{"compound": "Ce₃Mn₂N₆", "space_group": "I4/mmm", "method": "r2SCAN meta-GGA", "energy above hull [meV/atom]": 0.0, "cohesive energy [eV/atom]": 5.61, "states at Fermi level [per eV per atom]": 0.18, "unenhanced Sommerfeld coefficient [mJ/(mol K²)]": 4.6, "density [g/cm³]": 7.49}